{"formula": "Ba2ErRuO6", "sg": "Fm-3m", "xc": "r2SCAN meta-GGA", "cell volume (Z = 4) [Å³]": 574.4}
{"formula": "C2 Pb1 Si1", "sg": "No. 156", "xc": "PET-OMat-S (machine-learned potential)", "cell volume [Å³]": 57.49, "number of formula units Z": 1}
{"formula": "Sc2Cd6SnC", "sg": "R-3m", "xc": "DFT (PBEsol)", "cell volume (hexagonal axes, 30 atoms) [Å³]": 614.1, "volume per atom [Å³]": 20.47}
{"formula": "sulphur", "sg": "No. 63", "xc": "vdW-DF3-opt1", "cell volume (8 atoms) [Å³]": 183.9}
{"formula": "rutile-type tantalum dioxide", "xc": "DFT (PBEsol)", "cell volume [Å³]": 69.96, "number of formula units Z": 2}
{"formula": "scandium gallium nitride ScGaN₂", "sg": "No. 166", "xc": "DFT-LDA", "cell volume (hexagonal axes) [Å³]": 240.6, "number of formula units Z": 6}
{"formula": "C1 Ge3 Pb2 Si2", "sg": "No. 25", "xc": "DFT (PBE)", "cell volume (8 atoms) [Å³]": 191.8}
{"formula": "sodium nickel vanadium oxide NaNiVO₅", "sg": "No. 2", "xc": "r2SCAN meta-GGA", "cell volume [Å³]": 178.7, "number of formula units Z": 2}
{"formula": "As1 P1 Zr2", "sg": "No. 160", "xc": "DFT (PBEsol)", "cell volume (hexagonal axes) [Å³]": 226.5, "number of formula units Z": 3, "volume per atom [Å³]": 18.88}
{"formula": "As1 In5 N1 P3", "sg": "No. 44", "xc": "DFT (PBEsol)", "cell volume (Z = 2) [Å³]": 471.1}
{"formula": "Ta2RhNiCu2Al2", "sg": "P-4m2", "xc": "HSE12s", "cell volume [Å³]": 111.3, "number of atoms in the cell": 8}
{"formula": "cubic SrZrO3", "sg": "Pm-3m", "xc": "rigid-ion Morse (force field)", "cell volume [Å³]": 71.92, "number of formula units Z": 1}
{"formula": "barium thallium oxide BaTl₂O₂", "sg": "No. 166", "xc": "rev-vdW-DF2", "remark": "doubtful: it relaxed to a cell whose proportions differ from the given one's by over 8%", "cell volume (hexagonal axes) [Å³]": 340.6, "number of formula units Z": 3, "volume per atom [Å³]": 22.71}
{"formula": "Ag2 Si1 Te4 Zn1", "sg": "No. 121", "xc": "HSE06 hybrid DFT", "cell volume [Å³]": 482.7, "number of formula units Z": 2}
{"formula": "Al1 B1 C1 Ni1 O6", "sg": "No. 148", "xc": "r2SCAN meta-GGA", "cell volume (hexagonal axes) [Å³]": 513.6, "number of formula units Z": 6}
{"formula": "zirconium selenide Zr₂Se", "sg": "No. 58", "xc": "r2SCAN meta-GGA", "cell volume [Å³]": 729.7, "number of formula units Z": 12}